DFT results

| compound | symmetry | method | result |
|---|---|---|---|
| Zr₄GeTa₂O₁₄ | C2/c, #15 | r²SCAN | unit-cell volume 1022 Å³; number of formula units Z 4 |
| Ni3Pt | Pmmm | r²SCAN | conventional cell volume 47.64 Å³; number of atoms in the cell 4; volume per atom 11.91 Å³ |
| CsAu₂ | P6/mmm, #191 | PBEsol | conventional cell volume 95.73 Å³; number of atoms in the cell 3 |
| Ag₃NiCl₈ | P-3, #147 | r²SCAN+U | unit-cell volume 290.5 Å³; number of atoms in the cell 12 |
| Bi2MgO6 | P42/mnm | r²SCAN | conventional cell volume (18 atoms) 229.0 Å³ |
| LiIrAl₂ | Fm-3m, #225 | BLYP | unit-cell volume (16 atoms) 231.4 Å³ |
| LaIrGaSi | Cmcm | PBEsol | unit cell volume 316.7 Å³; number of formula units Z 4 |
| Li6GeO | R-3m | r²SCAN | volume of the conventional unit cell (hexagonal axes, 24 atoms) 335.0 Å³ |
| w-boron nitride | P6₃mc, #186 | SevenNet-0+D3(BJ) (machine-learned potential) | unit cell volume 23.54 Å³; number of atoms in the cell 4 |
| MgSn₃N₄ | Pm-3m, #221 | BLYP | cell volume V 109.6 Å³; number of formula units Z 1 |
| PdCN2 | P63/mmc | r²SCAN | cell volume V 89.85 Å³; number of atoms in the cell 8 |
| EuScMn₄P₄ | P2/m, #10 | PBEsol | unit-cell volume 153.8 Å³; number of atoms in the cell 10 |
| ZnGeO₃ (zinc metagermanate) | R32, #155 | r²SCAN | unit cell volume (hexagonal axes, Z = 6) 293.1 Å³ |
| Hf4N2O5 | I4cm | r²SCAN | cell volume (Z = 8) 1027 Å³ |
| Sc₆Cu₂Ga | Immm, #71 | r²SCAN | unit cell volume 730.4 Å³; number of atoms in the cell 36 |
| Pd₄NiAu | P4/mmm, #123 | MACE-MPA-0 (machine-learned potential) | volume of the unit cell (Z = 1) 91.08 Å³; volume per atom 15.18 Å³ |
| Al₂(CO₃)₃ | P6₃/m, #176 | r²SCAN+rVV10 | unit cell volume (28 atoms) 341.0 Å³; volume per atom 12.18 Å³ |
| Al₄Pt₂GaGe | P-6m2, #187 | r²SCAN | cell volume 131.5 Å³; number of atoms in the cell 8 |
| YIrB | I4₁md, #109 | r²SCAN | unit cell volume (Z = 4) 196.1 Å³ |
| Fe₂Ir₂Pd₃ | R3m, #160 | MACE-MPA-0 (machine-learned potential) | cell volume V (hexagonal axes, 21 atoms) 299.3 Å³; volume per atom 14.25 Å³ |
| BaGd₂Sc₂O₇ | P4₂/mnm, #136 | r²SCAN | volume of the conventional unit cell (Z = 4) 665.3 Å³ |
| Sc₂O₃ (scandium oxide) | R3m, #160 | PBE | unit cell volume (hexagonal axes, 15 atoms) 187.7 Å³ |
| GeSi₄C₇ | P-6, #174 | PBE+D3(BJ) | unit cell volume 154.2 Å³; number of atoms in the cell 12; volume per atom 12.85 Å³ |
| Mn₉Co₂Pt | P-3m1, #164 | PBEsol | volume of the unit cell 128.2 Å³; number of formula units Z 1; volume per atom 10.68 Å³ |
| Ti₂Au₃ | Cmcm, #63 | PET-OMat-S (machine-learned potential) | volume of the conventional unit cell 343.6 Å³; number of formula units Z 4; volume per atom 17.18 Å³ |
| Pb₃MgSnTe₅ | R3m, #160 | SG4 | conventional cell volume (hexagonal axes, Z = 3) 933.0 Å³ |
| KTiPtAuSb2 | R3m | r²SCAN | unit cell volume (hexagonal axes) 466.9 Å³; number of formula units Z 3 |
| Cs₂Ag₄Cl₄IBr | Pm, #6 | PET-OMat-S+D3(BJ) (machine-learned potential) | unit cell volume (12 atoms) 369.4 Å³ |
| FeCuGe | Cmcm, #63 | PBEsol | volume of the conventional unit cell 145.3 Å³; number of atoms in the cell 12 |
| CsCl-type plutonium monoantimonide | - | MACE-MPA-0 (machine-learned potential) | unit-cell volume 53.72 Å³; number of atoms in the cell 2 |
| Ru2CoIrSi8 | R3m | PBEsol | unit cell volume (hexagonal axes, Z = 3) 514.7 Å³ |
| ZrSe₃ (zirconium triselenide) | P2₁/m, #11 | HSE06+D3(BJ) | volume of the conventional unit cell (Z = 2) 179.6 Å³ |